HISS run on Y3Cu2In3 (P-62m) finished: unit cell volume = 184.8 Å³, number of formula units Z = 1
LAK run on AuGaTe2 (I-42d) finished: unit-cell volume = 509.9 Å³, number of atoms in the cell = 16
DFT (PBEsol) run on Sr2PbTiO6 (P4/mmm) finished: volume of the unit cell = 134.8 Å³, number of atoms in the cell = 10, volume per atom = 13.48 Å³
r2SCAN+rVV10 run on Al4GeAs2I2 (C2221) finished: cell volume = 991.1 Å³, number of atoms in the cell = 36
r2SCAN+rVV10 run on Ni4CuSe8 (F-43m) finished: volume of the conventional unit cell (Z = 4) = 976.8 Å³, volume per atom = 18.79 Å³
HSE06 hybrid DFT run on Li2AgF6 (C2/m) finished: volume of the conventional unit cell (18 atoms) = 196.0 Å³
DFT (PBEsol) run on Ba3SiO (I4/mcm) finished: cell volume V (Z = 4) = 595.3 Å³
DFT-LDA run on vacancy-ordered double perovskite rubidium hexabromostannate finished: unit cell volume = 1102 Å³, number of atoms in the cell = 36
optPBE-vdW run on Ca2AuAg (P4/mmm) finished: unit cell volume (Z = 1) = 98.89 Å³
r2SCAN+rVV10 run on nickel(II) selenide (P4/nmm) finished: cell volume (4 atoms) = 70.45 Å³, volume per atom = 17.61 Å³
r2SCAN meta-GGA run on Li5Mn3N6 (P31m) finished: unit-cell volume (14 atoms) = 119.3 Å³
PET-OMat-S (machine-learned potential) run on C40 NbSi2 (P6422) finished: cell volume (Z = 3) = 133.2 Å³